DFT results

ThRu4P12 [Im-3] by r2SCAN meta-GGA => vibrational entropy S_vib at T = 50 K 19 J/(mol K), vibrational entropy S_vib at T = 100 K 75 J/(mol K), vibrational entropy S_vib at T = 200 K 224 J/(mol K), vibrational entropy S_vib at T = 298 K 354 J/(mol K), vibrational entropy S_vib at T = 600 K 622 J/(mol K), vibrational entropy S_vib at T = 1000 K 833 J/(mol K)
SbF3 [Pnma] by r2SCAN+rVV10 => vibrational entropy S_vib at T = 50 K 18.0 J/(mol K), vibrational entropy S_vib at T = 100 K 44.4 J/(mol K), vibrational entropy S_vib at T = 200 K 88.4 J/(mol K), vibrational entropy S_vib at T = 298 K 120.8 J/(mol K), vibrational entropy S_vib at T = 600 K 185.2 J/(mol K), vibrational entropy S_vib at T = 1000 K 235.2 J/(mol K); vs observed: SbF3 (Ama2): standard entropy 30.4 cal/(mol K) (298 K)